Computed values

[r2SCAN meta-GGA] tetragonal Mg4NiZn in I4/mcm, no. 140: volume-normalised absorption cross-section of a small spherical particle in water over 400–700 nm = 13 μm²/μm³, volume-normalised absorption cross-section of a small spherical particle in water over 700–1350 nm = 2.7 μm²/μm³
[r2SCAN meta-GGA] FeBeSi in P4/nmm: enthalpy of formation = -0.06 eV per atom
[r2SCAN and HSE06] Gd2Si4CN6 in P21/c: strongest infrared line wavenumber = 762 cm⁻¹, integrated IR intensity (strongest peak) = 2507 km/mol, IR intensity summed over all modes = 17527 km/mol, highest polar longitudinal optical phonon frequency = 1035 cm⁻¹
[r2SCAN meta-GGA] cubic Ca2Pd6B in Fm-3m, no. 225: Pd 4d orbital occupancy per atom = 9.4, Pd 4d-band center vs. EF (occupied states) = -2.81 eV, B 2p orbital occupancy per atom = 2.4, B 2p-band center vs. EF (occupied states) = -4.49 eV
[r2SCAN meta-GGA] orthorhombic ScGe3 in Cmcm, no. 63: a-axis resistivity at 300 K = 17 μΩ-cm, b-axis resistivity at 300 K = 44 μΩ-cm, ρ (I ∥ c) at 300 K = 16 μΩ-cm
[r2SCAN meta-GGA] cubic Fe2IrGe in F-43m, no. 216: free-carrier plasma energy without interband screening = 5.55 eV, lowest plasmon energy = 9.05 eV, localized surface plasmon resonance quality factor −ε1/ε2 at 633 nm = 0.20, solar absorptance αs (opaque) = 42 %, daylight transmittance of a 10 nm film = 22 %, avg. Im ε_inter for λ from 800 to 2500 nm = 20
[r2SCAN meta-GGA] orthorhombic Dy3Ru2Ge3 in Cmcm, no. 63: avg. Bader charge (Dy) = 1.52 e, avg. Bader charge (Ru) = -0.99 e, avg. Bader charge (Ge) = -0.86 e
[optB86b-vdW] tetragonal MgZr2Sn in P4/mmm, no. 123: lowest q = 0 optical phonon frequency ν_opt (minus sign if imaginary) = 132.5 cm⁻¹